We ran r2SCAN meta-GGA on BCa₃N₃ (space group P4/mmm, No. 123) and found that its coefficient of thermal expansion (CTE) in the a direction at room temperature is 13.8 10⁻⁶/K, its αb (300 K) is 13.8 10⁻⁶/K and its coefficient of thermal expansion (CTE) in the c direction at room temperature is 8.6 10⁻⁶/K.